{"formula": "AgPb2Br5", "sg": "C2/c", "xc": "r²SCAN + spin-orbit coupling", "electrical conductivity per relaxation time σ/τ of the undoped material in its most conductive direction at 900 K [×10¹⁸ per Ω m s]": 0.00035, "undoped σ/τ along the second-best conducting axis at 900 K [×10¹⁸ per Ω m s]": 0.00027, "undoped σ/τ along the least conducting axis at 900 K [×10¹⁸ per Ω m s]": 0.00010}
{"formula": "SrLa2Ta2N6", "sg": "#139", "xc": "r²SCAN + spin-orbit coupling", "remark": "The undoped crystal's own electrons and holes change the coefficient by 10 μV/K or more up to 10¹⁹ per cm³ at 600 K and up to 10²⁰ at 900 K, and the second set's often at heavier doping and lower temperature too. Those values, of which some even have their sign reversed, hang on the gap, and on giving electrons and holes the same relaxation time. r2SCAN usually makes a gap too narrow. HSE06 gives these bands a gap of 0.84 eV", "conductivity-to-relaxation-time ratio (undoped, a direction, 300 K) [×10¹⁸ per Ω m s]": 0.0062, "conductivity-to-relaxation-time ratio (undoped, a direction, 600 K) [×10¹⁸ per Ω m s]": 0.46, "conductivity-to-relaxation-time ratio (undoped, a direction, 900 K) [×10¹⁸ per Ω m s]": 2.4, "undoped conductivity σ along lattice vector c divided by scattering time τ at 300 K [×10¹⁸ per Ω m s]": 2.2e-05, "undoped conductivity σ along lattice vector c divided by scattering time τ at 600 K [×10¹⁸ per Ω m s]": 0.0029, "undoped conductivity σ along lattice vector c divided by scattering time τ at 900 K [×10¹⁸ per Ω m s]": 0.023}
{"formula": "ordered Sn0.5Ge0.5Te", "sg": "#160", "xc": "r²SCAN + spin-orbit coupling", "remark": "The undoped crystal's own electrons and holes change the coefficient by 10 μV/K or more up to 10¹⁹ per cm³ at 300 K, up to 10²⁰ at 600 K and up to 10²⁰ at 900 K, and the second set's often at heavier doping and lower temperature too. Those values, of which some even have their sign reversed, hang on the overlap, and on giving electrons and holes the same relaxation time. r2SCAN can close a real gap. HSE06 gives these bands a gap of 0.05 eV", "conductivity-to-relaxation-time ratio (undoped, a direction, 300 K) [×10¹⁸ per Ω m s]": 4.9, "conductivity-to-relaxation-time ratio (undoped, a direction, 600 K) [×10¹⁸ per Ω m s]": 9.7, "conductivity-to-relaxation-time ratio (undoped, a direction, 900 K) [×10¹⁸ per Ω m s]": 16, "undoped conductivity σ along lattice vector c divided by scattering time τ at 300 K [×10¹⁸ per Ω m s]": 4.0, "undoped conductivity σ along lattice vector c divided by scattering time τ at 600 K [×10¹⁸ per Ω m s]": 7.9, "undoped conductivity σ along lattice vector c divided by scattering time τ at 900 K [×10¹⁸ per Ω m s]": 13}
{"formula": "GeSeS", "sg": "#25", "xc": "r²SCAN + spin-orbit coupling", "remark": "The undoped crystal's own electrons and holes change the coefficient by 10 μV/K or more up to 10¹⁸ per cm³ at 300 K, up to 10¹⁹ at 600 K and up to 10²⁰ at 900 K, and the second set's often at heavier doping and lower temperature too. Those values, of which some even have their sign reversed, hang on the gap, and on giving electrons and holes the same relaxation time. r2SCAN usually makes a gap too narrow. HSE06 gives these bands a gap of 0.92 eV", "undoped conductivity σ along lattice vector c divided by scattering time τ at 300 K [×10¹⁸ per Ω m s]": 0.0043, "undoped conductivity σ along lattice vector c divided by scattering time τ at 600 K [×10¹⁸ per Ω m s]": 0.23, "undoped conductivity σ along lattice vector c divided by scattering time τ at 900 K [×10¹⁸ per Ω m s]": 1.1}
{"formula": "BiAl2S4", "sg": "#126", "xc": "r²SCAN + spin-orbit coupling", "σ/τ (undoped, 900 K) [×10¹⁸ per Ω m s]": 2.7e-05}
{"formula": "CdSb2", "sg": "I4122", "xc": "HSE06 + spin-orbit coupling", "σ/τ (undoped, 300 K) [×10¹⁸ per Ω m s]": 0.0011, "σ/τ (undoped, 600 K) [×10¹⁸ per Ω m s]": 0.13, "σ/τ (undoped, 900 K) [×10¹⁸ per Ω m s]": 0.91}
{"formula": "La2ZrS5", "sg": "#62", "xc": "r²SCAN + spin-orbit coupling", "conductivity-to-relaxation-time ratio (undoped, a direction, 900 K) [×10¹⁸ per Ω m s]": 0.00044, "σ_b/τ (undoped, 900 K) [×10¹⁸ per Ω m s]": 0.00083, "undoped conductivity σ along lattice vector c divided by scattering time τ at 900 K [×10¹⁸ per Ω m s]": 0.00075}
{"formula": "Cd2OS", "sg": "Cmc21", "xc": "HSE06 + spin-orbit coupling", "conductivity-to-relaxation-time ratio (undoped, a direction, 600 K) [×10¹⁸ per Ω m s]": 0.00032, "conductivity-to-relaxation-time ratio (undoped, a direction, 900 K) [×10¹⁸ per Ω m s]": 0.018, "σ_b/τ (undoped, 600 K) [×10¹⁸ per Ω m s]": 0.00022, "σ_b/τ (undoped, 900 K) [×10¹⁸ per Ω m s]": 0.012, "undoped conductivity σ along lattice vector c divided by scattering time τ at 600 K [×10¹⁸ per Ω m s]": 0.00021, "undoped conductivity σ along lattice vector c divided by scattering time τ at 900 K [×10¹⁸ per Ω m s]": 0.012}
{"formula": "Ag3SbO4", "sg": "#91", "xc": "HSE06 + spin-orbit coupling", "σ/τ (undoped, 600 K) [×10¹⁸ per Ω m s]": 0.00030, "σ/τ (undoped, 900 K) [×10¹⁸ per Ω m s]": 0.016}
{"formula": "CuHg2InS4", "sg": "#31", "xc": "HSE06 + spin-orbit coupling", "σ/τ (undoped, 600 K) [×10¹⁸ per Ω m s]": 0.0040, "σ/τ (undoped, 900 K) [×10¹⁸ per Ω m s]": 0.079}
{"formula": "Ba3V2Se8", "sg": "#166", "xc": "HSE06 + spin-orbit coupling", "σ/τ (undoped, 900 K) [×10¹⁸ per Ω m s]": 0.0015}
{"formula": "BaCa2Bi2", "sg": "#164", "xc": "HSE06 + spin-orbit coupling", "conductivity-to-relaxation-time ratio (undoped, a direction, 600 K) [×10¹⁸ per Ω m s]": 7.2e-05, "conductivity-to-relaxation-time ratio (undoped, a direction, 900 K) [×10¹⁸ per Ω m s]": 0.0073, "undoped conductivity σ along lattice vector c divided by scattering time τ at 600 K [×10¹⁸ per Ω m s]": 6.6e-05, "undoped conductivity σ along lattice vector c divided by scattering time τ at 900 K [×10¹⁸ per Ω m s]": 0.0051}
{"formula": "CaYAgSe3", "sg": "P21/m", "xc": "HSE06 + spin-orbit coupling", "electrical conductivity per relaxation time σ/τ of the undoped material in its most conductive direction at 900 K [×10¹⁸ per Ω m s]": 0.00096, "undoped σ/τ along the second-best conducting axis at 900 K [×10¹⁸ per Ω m s]": 0.00059, "undoped σ/τ along the least conducting axis at 900 K [×10¹⁸ per Ω m s]": 7.6e-05}
{"formula": "Hf2ZrNiPd3As4", "sg": "#6", "xc": "HSE06 + spin-orbit coupling", "electrical conductivity per relaxation time σ/τ of the undoped material in its most conductive direction at 300 K [×10¹⁸ per Ω m s]": 34, "electrical conductivity per relaxation time σ/τ of the undoped material in its most conductive direction at 600 K [×10¹⁸ per Ω m s]": 37, "electrical conductivity per relaxation time σ/τ of the undoped material in its most conductive direction at 900 K [×10¹⁸ per Ω m s]": 40, "undoped σ/τ along the second-best conducting axis at 300 K [×10¹⁸ per Ω m s]": 27, "undoped σ/τ along the second-best conducting axis at 600 K [×10¹⁸ per Ω m s]": 28, "undoped σ/τ along the second-best conducting axis at 900 K [×10¹⁸ per Ω m s]": 29}
{"formula": "Sr2ZnSbN", "sg": "#11", "xc": "r²SCAN + spin-orbit coupling", "remark": "The undoped crystal's own electrons and holes change the coefficient by 10 μV/K or more up to 10¹⁹ per cm³ at 900 K, and the second set's often at heavier doping and lower temperature too. Those values hang on the gap, and on giving electrons and holes the same relaxation time. r2SCAN usually makes a gap too narrow. HSE06 gives these bands a gap of 1.00 eV", "σ/τ (undoped, 600 K) [×10¹⁸ per Ω m s]": 0.015, "σ/τ (undoped, 900 K) [×10¹⁸ per Ω m s]": 0.24}
{"formula": "AgInTeSe", "sg": "#24", "xc": "HSE06 + spin-orbit coupling", "conductivity-to-relaxation-time ratio (undoped, a direction, 600 K) [×10¹⁸ per Ω m s]": 0.0013, "conductivity-to-relaxation-time ratio (undoped, a direction, 900 K) [×10¹⁸ per Ω m s]": 0.033, "σ_b/τ (undoped, 600 K) [×10¹⁸ per Ω m s]": 0.0012, "σ_b/τ (undoped, 900 K) [×10¹⁸ per Ω m s]": 0.030, "undoped conductivity σ along lattice vector c divided by scattering time τ at 600 K [×10¹⁸ per Ω m s]": 0.0013, "undoped conductivity σ along lattice vector c divided by scattering time τ at 900 K [×10¹⁸ per Ω m s]": 0.033}
{"formula": "half-Heusler ScPtSb", "xc": "HSE06 + spin-orbit coupling", "σ/τ (undoped, 600 K) [×10¹⁸ per Ω m s]": 0.0055, "σ/τ (undoped, 900 K) [×10¹⁸ per Ω m s]": 0.12}
{"formula": "ordered Ba1.5Ca0.5Ge", "sg": "#72", "xc": "r²SCAN + spin-orbit coupling", "remark": "The undoped crystal's own electrons and holes change the coefficient by 10 μV/K or more up to 10¹⁸ per cm³ at 300 K, up to 10¹⁹ at 600 K and up to 10²⁰ at 900 K, and the second set's often at heavier doping and lower temperature too. Those values, of which some even have their sign reversed, hang on the gap, and on giving electrons and holes the same relaxation time. r2SCAN usually makes a gap too narrow. HSE06 gives these bands a gap of 0.33 eV", "conductivity-to-relaxation-time ratio (undoped, a direction, 300 K) [×10¹⁸ per Ω m s]": 0.064, "conductivity-to-relaxation-time ratio (undoped, a direction, 600 K) [×10¹⁸ per Ω m s]": 0.86, "conductivity-to-relaxation-time ratio (undoped, a direction, 900 K) [×10¹⁸ per Ω m s]": 2.6, "σ_b/τ (undoped, 300 K) [×10¹⁸ per Ω m s]": 0.011, "σ_b/τ (undoped, 600 K) [×10¹⁸ per Ω m s]": 0.16, "σ_b/τ (undoped, 900 K) [×10¹⁸ per Ω m s]": 0.50}
{"formula": "MoP2", "sg": "#36", "xc": "r²SCAN + spin-orbit coupling", "remark": "The undoped crystal's own electrons and holes change the coefficient by 10 μV/K or more up to 10²¹ per cm³ at 300 K, up to 10²¹ at 600 K and up to 10²¹ at 900 K, and the second set's often at heavier doping and lower temperature too. Those values, of which some even have their sign reversed, hang on the overlap, and on giving electrons and holes the same relaxation time. r2SCAN can close a real gap. HSE06 gives these bands no gap", "conductivity-to-relaxation-time ratio (undoped, a direction, 300 K) [×10¹⁸ per Ω m s]": 86, "conductivity-to-relaxation-time ratio (undoped, a direction, 600 K) [×10¹⁸ per Ω m s]": 86, "conductivity-to-relaxation-time ratio (undoped, a direction, 900 K) [×10¹⁸ per Ω m s]": 87, "σ_b/τ (undoped, 300 K) [×10¹⁸ per Ω m s]": 66, "σ_b/τ (undoped, 600 K) [×10¹⁸ per Ω m s]": 67, "σ_b/τ (undoped, 900 K) [×10¹⁸ per Ω m s]": 69}
{"formula": "Li8Pb3", "sg": "R-3m", "xc": "HSE06 + spin-orbit coupling", "conductivity-to-relaxation-time ratio (undoped, a direction, 300 K) [×10¹⁸ per Ω m s]": 390, "conductivity-to-relaxation-time ratio (undoped, a direction, 600 K) [×10¹⁸ per Ω m s]": 390, "conductivity-to-relaxation-time ratio (undoped, a direction, 900 K) [×10¹⁸ per Ω m s]": 390, "undoped conductivity σ along lattice vector c divided by scattering time τ at 300 K [×10¹⁸ per Ω m s]": 150, "undoped conductivity σ along lattice vector c divided by scattering time τ at 600 K [×10¹⁸ per Ω m s]": 150, "undoped conductivity σ along lattice vector c divided by scattering time τ at 900 K [×10¹⁸ per Ω m s]": 150}
{"formula": "Bi2Te3", "sg": "#12", "xc": "HSE06 + spin-orbit coupling", "electrical conductivity per relaxation time σ/τ of the undoped material in its most conductive direction at 300 K [×10¹⁸ per Ω m s]": 0.29, "electrical conductivity per relaxation time σ/τ of the undoped material in its most conductive direction at 600 K [×10¹⁸ per Ω m s]": 2.8, "electrical conductivity per relaxation time σ/τ of the undoped material in its most conductive direction at 900 K [×10¹⁸ per Ω m s]": 7.4, "undoped σ/τ along the second-best conducting axis at 300 K [×10¹⁸ per Ω m s]": 0.16, "undoped σ/τ along the second-best conducting axis at 600 K [×10¹⁸ per Ω m s]": 1.9, "undoped σ/τ along the second-best conducting axis at 900 K [×10¹⁸ per Ω m s]": 5.4}
{"formula": "PrCuSn", "sg": "#194", "xc": "HSE06", "σ/τ (undoped, 300 K) [×10¹⁸ per Ω m s]": 160, "σ/τ (undoped, 600 K) [×10¹⁸ per Ω m s]": 160, "σ/τ (undoped, 900 K) [×10¹⁸ per Ω m s]": 160}
{"formula": "TeSe3O", "sg": "#1", "xc": "HSE06 + spin-orbit coupling", "electrical conductivity per relaxation time σ/τ of the undoped material in its most conductive direction at 900 K [×10¹⁸ per Ω m s]": 0.00029, "undoped σ/τ along the second-best conducting axis at 900 K [×10¹⁸ per Ω m s]": 0.00018, "undoped σ/τ along the least conducting axis at 900 K [×10¹⁸ per Ω m s]": 0.00012}
{"formula": "CsCuZrSe3", "sg": "#63", "xc": "r²SCAN + spin-orbit coupling", "remark": "The undoped crystal's own electrons and holes change the coefficient by 10 μV/K or more up to 10¹⁹ per cm³ at 600 K and up to 10¹⁹ at 900 K, and the second set's often at heavier doping and lower temperature too. Those values hang on the gap, and on giving electrons and holes the same relaxation time. r2SCAN usually makes a gap too narrow. HSE06 gives these bands a gap of 0.95 eV", "σ/τ (undoped, 300 K) [×10¹⁸ per Ω m s]": 0.00034, "σ/τ (undoped, 600 K) [×10¹⁸ per Ω m s]": 0.10, "σ/τ (undoped, 900 K) [×10¹⁸ per Ω m s]": 0.77}
{"formula": "SrZnAsF", "sg": "P4/nmm", "xc": "HSE06 + spin-orbit coupling", "conductivity-to-relaxation-time ratio (undoped, a direction, 900 K) [×10¹⁸ per Ω m s]": 0.0019, "undoped conductivity σ along lattice vector c divided by scattering time τ at 900 K [×10¹⁸ per Ω m s]": 6.4e-05}
{"formula": "PtSnS4", "sg": "#12", "xc": "r²SCAN + spin-orbit coupling", "σ/τ (undoped, 900 K) [×10¹⁸ per Ω m s]": 0.0026}
{"formula": "SrCa3Si2", "sg": "Pmc21", "xc": "r²SCAN + spin-orbit coupling", "remark": "The undoped crystal's own electrons and holes change the coefficient by 10 μV/K or more up to 10¹⁸ per cm³ at 600 K and up to 10¹⁹ at 900 K, and the second set's often at heavier doping and lower temperature too. Those values, of which some even have their sign reversed, hang on the gap, and on giving electrons and holes the same relaxation time. r2SCAN usually makes a gap too narrow. HSE06 gives these bands a gap of 0.81 eV", "conductivity-to-relaxation-time ratio (undoped, a direction, 600 K) [×10¹⁸ per Ω m s]": 0.020, "conductivity-to-relaxation-time ratio (undoped, a direction, 900 K) [×10¹⁸ per Ω m s]": 0.30, "σ_b/τ (undoped, 600 K) [×10¹⁸ per Ω m s]": 0.0046, "σ_b/τ (undoped, 900 K) [×10¹⁸ per Ω m s]": 0.077, "undoped conductivity σ along lattice vector c divided by scattering time τ at 600 K [×10¹⁸ per Ω m s]": 0.0095, "undoped conductivity σ along lattice vector c divided by scattering time τ at 900 K [×10¹⁸ per Ω m s]": 0.13}
{"formula": "TmCuGe", "sg": "P63/mmc", "xc": "HSE06", "conductivity-to-relaxation-time ratio (undoped, a direction, 300 K) [×10¹⁸ per Ω m s]": 240, "conductivity-to-relaxation-time ratio (undoped, a direction, 600 K) [×10¹⁸ per Ω m s]": 240, "conductivity-to-relaxation-time ratio (undoped, a direction, 900 K) [×10¹⁸ per Ω m s]": 240, "undoped conductivity σ along lattice vector c divided by scattering time τ at 300 K [×10¹⁸ per Ω m s]": 82, "undoped conductivity σ along lattice vector c divided by scattering time τ at 600 K [×10¹⁸ per Ω m s]": 85, "undoped conductivity σ along lattice vector c divided by scattering time τ at 900 K [×10¹⁸ per Ω m s]": 92}
{"formula": "Ba3In2O5Te", "sg": "P4/mmm", "xc": "HSE06 + spin-orbit coupling", "conductivity-to-relaxation-time ratio (undoped, a direction, 300 K) [×10¹⁸ per Ω m s]": 0.00054, "conductivity-to-relaxation-time ratio (undoped, a direction, 600 K) [×10¹⁸ per Ω m s]": 0.074, "conductivity-to-relaxation-time ratio (undoped, a direction, 900 K) [×10¹⁸ per Ω m s]": 0.49, "undoped conductivity σ along lattice vector c divided by scattering time τ at 300 K [×10¹⁸ per Ω m s]": 0.00042, "undoped conductivity σ along lattice vector c divided by scattering time τ at 600 K [×10¹⁸ per Ω m s]": 0.061, "undoped conductivity σ along lattice vector c divided by scattering time τ at 900 K [×10¹⁸ per Ω m s]": 0.41}
{"formula": "LaNb7O12", "sg": "#14", "xc": "r²SCAN + spin-orbit coupling", "remark": "The undoped crystal's own electrons and holes change the coefficient by 10 μV/K or more up to 10¹⁹ per cm³ at 600 K and up to 10²⁰ at 900 K, and the second set's often at heavier doping and lower temperature too. Those values hang on the gap, and on giving electrons and holes the same relaxation time. r2SCAN usually makes a gap too narrow. In the DFT code and without spin-orbit coupling, HSE06 gives these bands a gap of 1.21 eV", "σ/τ (undoped, 300 K) [×10¹⁸ per Ω m s]": 2.1e-05, "σ/τ (undoped, 600 K) [×10¹⁸ per Ω m s]": 0.015, "σ/τ (undoped, 900 K) [×10¹⁸ per Ω m s]": 0.14}
{"formula": "Li3YBi2", "sg": "#164", "xc": "r²SCAN + spin-orbit coupling", "remark": "The undoped crystal's own electrons and holes change the coefficient by 10 μV/K or more up to 10²⁰ per cm³ at 300 K, up to 10²⁰ at 600 K and up to 10²⁰ at 900 K, and the second set's often at heavier doping and lower temperature too. Those values, of which some even have their sign reversed, hang on the overlap, and on giving electrons and holes the same relaxation time. r2SCAN can close a real gap. HSE06 gives these bands no gap", "conductivity-to-relaxation-time ratio (undoped, a direction, 300 K) [×10¹⁸ per Ω m s]": 26, "conductivity-to-relaxation-time ratio (undoped, a direction, 600 K) [×10¹⁸ per Ω m s]": 30, "conductivity-to-relaxation-time ratio (undoped, a direction, 900 K) [×10¹⁸ per Ω m s]": 36, "undoped conductivity σ along lattice vector c divided by scattering time τ at 300 K [×10¹⁸ per Ω m s]": 30, "undoped conductivity σ along lattice vector c divided by scattering time τ at 600 K [×10¹⁸ per Ω m s]": 31, "undoped conductivity σ along lattice vector c divided by scattering time τ at 900 K [×10¹⁸ per Ω m s]": 33}
{"formula": "Mg2ZnN2", "sg": "#139", "xc": "r²SCAN + spin-orbit coupling", "remark": "The undoped crystal's own electrons and holes change the coefficient by 10 μV/K or more up to 10¹⁸ per cm³ at 600 K and up to 10¹⁹ at 900 K, and the second set's often at heavier doping and lower temperature too. Those values, of which some even have their sign reversed, hang on the gap, and on giving electrons and holes the same relaxation time. r2SCAN usually makes a gap too narrow. HSE06 gives these bands a gap of 1.33 eV", "conductivity-to-relaxation-time ratio (undoped, a direction, 600 K) [×10¹⁸ per Ω m s]": 0.019, "conductivity-to-relaxation-time ratio (undoped, a direction, 900 K) [×10¹⁸ per Ω m s]": 0.36, "undoped conductivity σ along lattice vector c divided by scattering time τ at 600 K [×10¹⁸ per Ω m s]": 0.016, "undoped conductivity σ along lattice vector c divided by scattering time τ at 900 K [×10¹⁸ per Ω m s]": 0.29}